According to r2SCAN, AuNpO5 (C2/m) has a mh at 4° to [100] of 0.93 m_0, a hole eff. mass (b direction) of 0.98 m_0 and a m* of holes at 4° from the normal to (001) of 8.6 m_0.

At the r2SCAN+rVV10 level, Rb4ZnSb2 (R-3m, no. 166) shows a bulk elastic modulus of 13 GPa.

According to r2SCAN, K3Sr2NbO6 (Fddd, no. 70) has a total magnetic moment per atom of 0.0 μB per atom.

According to r2SCAN with HSE06 band edges, F_O in CaGe4O9 (C2, no. 5) (site 4c at 0.22 0.67 0.4, in the growth that favours it most) has a formation energy (charge +1, Fermi level at VBM) of -2.38 eV and a formation energy (charge -1, Fermi level at VBM) of 5.36 eV.

According to PBEsol+DMFT, TiNb2Co (Imm2, no. 44) (on the lattice of TiMo2Co) has a long-time d-shell moment in the paramagnet (maximum over sites) of 0.352 Bohr magnetons, a highest instantaneous on-site magnetic moment of the d electrons of 1.753 Bohr magnetons and a quasiparticle mass enhancement factor m*/mb of 1.330.

According to r2SCAN with spin–orbit coupling, C3H14N2O11S2U (P2/c, no. 13) has a spin-orbit-induced spin splitting in the valence band of 0.00 meV, a linear-in-k valence-band spin-splitting parameter of 0.00 eV Å, a conduction-band spin splitting Δc of 0.00 meV and a conduction-band spin-splitting constant α of 0.00 eV Å.

At the PBEsol level, TiRhCuGa (F-43m, no. 216) (on the lattice of TiRhCuSn) shows a lowest ω_opt(Γ) (< 0 if imaginary) of 59.95 cm⁻¹.

At the HSE06 level, Sn6Te5Se (C2/m, no. 12) shows a theoretical Eg (with SOC) of 0.00 eV.